{"compound": "CdHg2MgTe4", "space_group": "I-4", "method": "r²SCAN", "volume [Å³/atom]": 35.0}
{"compound": "triclinic Cd4Te4O14", "space_group": "P-1, no. 2", "method": "r2SCAN shifted to the HSE06 gap", "n_∞": 2.03, "high-frequency dielectric constant ε_∞": 4.13, "589 nm refractive index": 2.09, "birefringence Δn at long wavelengths": 0.058, "birefringence (λ = 589 nm)": 0.064, "Abbe coefficient": 25}
{"compound": "orthorhombic NH4CdPO4·H2O", "space_group": "Pnma, no. 62", "method": "r2SCAN+rVV10", "EFG V_zz (P) [×10²¹ V/m²]": -1.85, "phosphorus electric field gradient (EFG) asymmetry parameter": 0.88}
{"compound": "rhombohedral MgCaSe2", "space_group": "R3m, no. 160", "method": "r²SCAN", "E above hull [meV per atom]": 109, "atomisation energy per atom [eV per atom]": 4.00, "mass density [g/cm³]": 3.95}
{"compound": "orthorhombic Al6PtIr5", "space_group": "Cmmm, no. 65", "method": "r²SCAN", "second-order elastic constant C44 [GPa]": 130, "second-order elastic constant C55 [GPa]": 130, "second-order elastic constant C66 [GPa]": 173}
{"compound": "cubic Nb3Sb2Te5", "space_group": "I-43m, no. 217", "method": "r²SCAN", "remark": "signs depend on the cell's orientation", "piezoelectric coefficient d14 [pC/N]": -0.7}
{"compound": "monoclinic CuPtHf4", "space_group": "P2/m, no. 10", "method": "PBEsol", "volume [Å³/atom]": 18.5}
{"compound": "hexagonal Zn3Ta4", "space_group": "P6/mmm, no. 191", "method": "r²SCAN", "ε_2 at 633 nm": 24}
{"compound": "rhombohedral Ta2Li16ON8", "space_group": "R-3, no. 148", "method": "r2SCAN shifted to the HSE06 gap", "absorption threshold for vertical transitions at α = 1 μm⁻¹ [eV]": 4.64, "calculated energy difference ΔE (absorption onset minus band gap) [eV]": 0.13, "absorption threshold for vertical transitions at α = 10 μm⁻¹ [eV]": 4.92, "α_direct at λ = 589 nm [per μm]": 0.00, "theoretical maximum power conversion efficiency of a 0.5 μm thick solar cell from direct absorption [%]": 0.0}
{"compound": "hexagonal perovskite Nb4Ba5O15", "system": "electrons as charge carriers", "method": "r2SCAN + SOC", "thermoelectric power at 300 K and a carrier density of 1e+18 cm⁻³ [μV K⁻¹]": -569, "thermoelectric power at 300 K and a carrier density of 1e+19 cm⁻³ [μV K⁻¹]": -373, "thermoelectric power at 300 K and a carrier density of 1e+20 cm⁻³ [μV K⁻¹]": -200, "thermoelectric power at 300 K and a carrier density of 1e+21 cm⁻³ [μV K⁻¹]": -111}
{"compound": "rhombohedral VTiC2", "space_group": "R-3m, no. 166", "method": "r²SCAN", "formation energy per atom [eV per atom]": -0.77}
{"compound": "monoclinic Au3Co2Ta3", "space_group": "P2/m, no. 10", "method": "r²SCAN", "remark": "the magnetic order is undecided", "net spin moment [Bohr magnetons per atom]": 0.26}
{"compound": "orthorhombic Ti2Mn2KO7", "space_group": "Imm2, no. 44", "method": "HSE06", "largest absolute integrated magnetization in any Mn atomic sphere [Bohr magnetons]": 3.75}
{"compound": "Ba2SnO4(001) [I4/mmm] deposited on BaMoO4(001) [I41/a]", "method": "r2SCAN+rVV10 with HSE06 band edges", "valence band offset (film relative to the substrate) [eV]": 2.12, "conduction band offset (film relative to the substrate) [eV]": 1.02}
{"compound": "AlSb0.3125P0.6875/Al0.6875Ga0.3125P0.625Sb0.375 heterostructure, pseudomorphic on In0.625Al0.375P(001)", "method": "HSE06 + SOC", "conduction band offset (second layer relative to the first layer) [eV]": 0.190, "valence band offset (first layer relative to the second layer) [eV]": -0.171, "calculated E_g(first layer) [eV]": 1.413, "calculated E_g(second layer) [eV]": 1.432}
{"compound": "monoclinic ScCoCsF6", "space_group": "C2/m, no. 12", "method": "r2SCAN+U shifted to the HSE06 gap", "refractive index n_c at 589 nm": 1.48, "index of refraction for 589 nm light polarized perpendicular to the bc-plane": 1.50, "refractive index for 589 nm light polarised parallel to the b-axis": 1.51}
{"compound": "LHO pyrochlore", "system": "substitutional Zr on the La site (ZrLa)", "method": "r2SCAN with HSE06 band edges", "number of unpaired electrons in the +1 charge state": 0.00, "number of unpaired electrons in the 0 charge state": 1, "number of unpaired electrons in the -1 charge state": 0.00, "number of unpaired electrons in the -2 charge state": 1, "number of unpaired electrons in the -3 charge state": 0.00}
{"compound": "orthorhombic Cr2BiCaO8", "space_group": "F222, no. 22", "method": "r2SCAN+U", "total DOS at the Fermi energy calculated with SOC [per eV per atom]": 0.12}
{"compound": "rhombohedral Ga2Ni3Mg2", "space_group": "R-3m, no. 166", "method": "r²SCAN", "mean atoms-in-molecules (AIM) basin volume for Mg [Å3]": 5.4, "mean atoms-in-molecules (AIM) basin volume for Ni [Å3]": 18.0, "mean atoms-in-molecules (AIM) basin volume for Ga [Å3]": 16.8}
{"compound": "rhombohedral SnMnTl4F12", "space_group": "R-3m, no. 166", "system": "at 4 GPa", "method": "HSE06", "net spin moment [Bohr magnetons per atom]": 0.17}
{"compound": "orthorhombic CaIn2O4 (calcium indium oxide)", "space_group": "Pnma, no. 62", "system": "electrons as charge carriers", "method": "HSE06 + SOC", "thermoelectric power at 300 K and a carrier density of 1e+18 cm⁻³ [μV K⁻¹]": -332, "thermoelectric power at 300 K and a carrier density of 1e+19 cm⁻³ [μV K⁻¹]": -150, "thermoelectric power at 300 K and a carrier density of 1e+20 cm⁻³ [μV K⁻¹]": -41}
{"compound": "P-3m1 Sb2Te(0001) on Pm-3n Nb3Ge(111)", "method": "r2SCAN+rVV10", "work of separation per unit area [J/m²]": 2.26, "closest atomic contact across the interface [Å]": 2.83, "contact potential difference [eV]": 0.36}
{"compound": "hexagonal Rb2Se2", "space_group": "P-62m, no. 189", "system": "substitutional S on the Se site (SSe), site 2e at 0 0 0.3, in the growth that favours it most", "method": "r2SCAN+rVV10 with HSE06 band edges", "formation energy at the VBM for charge state 0 [eV]": 0.08, "formation energy at the VBM for charge state -2 [eV]": 3.75}
{"compound": "tetragonal In2Te3 (indium sesquitelluride)", "space_group": "I41md, no. 109", "system": "substitutional Sb on the Te site (SbTe), site 8b at 0 0.24 0.23, in the growth that favours it most", "method": "r2SCAN+rVV10 with HSE06 band edges", "formation energy for E_F in the middle of the band gap [eV]": 1.20}
{"compound": "NaHS", "space_group": "P4/nmm", "method": "HSE06+D3", "calculated minimum vertical band gap [eV]": 4.329, "50th-percentile optical transition energy [eV]": 8.824}
{"compound": "triclinic C10H14Br2ClN", "space_group": "P-1, no. 2", "method": "r2SCAN+rVV10 shifted to the HSE06 gap", "refractive index (589 nm, 45° from c)": 1.62, "refractive index at 589 nm in a direction 15° from the b axis": 1.85, "principal refractive index at 589 nm (45° from a)": 1.93}
{"compound": "tetragonal Cr2EuNaO8", "space_group": "I-4, no. 82", "method": "HSE06", "calculated minimum direct energy gap [eV]": 2.58}
{"compound": "orthorhombic CmSeI", "space_group": "Pmmn, no. 59", "method": "r2SCAN+rVV10", "m_e* [m₀]": 4.50}
{"compound": "Th2Se3", "space_group": "Pnma", "system": "(301) surface", "method": "r²SCAN", "work function φ [eV]": 3.53}
{"compound": "orthorhombic YSmO2Br2", "space_group": "Imma, no. 74", "method": "PBEsol", "formation energy per atom [eV per atom]": -2.89}
{"compound": "Fe5Ge", "space_group": "P-3m1", "system": "no spin", "method": "PBEsol", "volume [Å³/atom]": 10.6}
{"compound": "orthorhombic Zn6ScCa5", "space_group": "Cmmm, no. 65", "method": "r²SCAN", "unscreened Drude plasma frequency ħω_p [eV]": 4.45, "smallest eigenvalue of the unscreened plasma frequency tensor [eV]": 4.03, "lowest plasmon frequency [eV]": 11.79, "quasi-static Q_LSPR (−ε_1/ε_2) at 633 nm": 0.36, "α_s (opaque sample) [%]": 35, "daylight transmission at 10 nm thickness [%]": 38}